crystal & space group & functional & remark & result \\
\hline
Ag₂AlBSe₄ & No. 82 & r2SCAN+rVV10 & - & volume of the unit cell (Z = 2) 344.6 Å³ \\
AuCaLaZn & No. 216 & MACE-MPA-0 (machine-learned potential) & - & volume of the unit cell (16 atoms) 411.4 Å³ \\
AgCuRhRu & No. 216 & DFT (r2SCAN) & doubtful & volume of the unit cell 231.7 Å³; number of formula units Z 4 \\
Au₂Ta & No. 71 & DFT (PBEsol) & - & volume of the unit cell 100.7 Å³; number of atoms in the cell 6; volume per atom 16.79 Å³ \\